DFT results

When HfZr4Cu (space group #123) is calculated with DFT-r2SCAN, the DOS(EF) is 1.12 per eV per atom.
When CaLaAgSi3 (space group #69) is calculated with DFT-r2SCAN, the DOS(EF) is 0.48 per eV per atom.
When LiB (space group P63/mmc) is calculated with DFT-r2SCAN, the DOS(EF) is 0.17 per eV per atom.
We ran DFT-r2SCAN on YNi4As (space group #65) and found that its DOS(EF) is 0.69 per eV per atom.
When Y3Au4Ge2 (space group #12) is calculated with DFT-r2SCAN, the DOS(EF) is 0.27 per eV per atom.
When AuSi2As4 (space group I-42m) is calculated with DFT-r2SCAN, the DOS(EF) is 0.42 per eV per atom.
When Sc3RhPt2 (space group #65) is calculated with DFT-r2SCAN, the DOS(EF) is 0.58 per eV per atom.
We ran DFT-r2SCAN on CaYNi2Ge4 (space group Amm2) and found that its DOS(EF) is 0.34 per eV per atom.
When Y3Ru2Sn3 (space group #12) is calculated with DFT-r2SCAN, the DOS(EF) is 0.50 per eV per atom.
We ran DFT-r2SCAN on TaFeRu2 (space group P4/mmm) and found that its DOS(EF) is 0.29 per eV per atom.
We ran r²SCAN+rVV10 on Nb2RhS6 (space group C2/m) and found that its DOS(EF) is 0.22 per eV per atom.
We ran DFT-r2SCAN on SrCa4Ir (space group Immm) and found that its DOS(EF) is 0.77 per eV per atom.